Computed values

CsSmS2 [R-3m]
functional: r2SCAN+rVV10
remark: 4f moments left out
magnetic moment: 0.00 μB per formula unit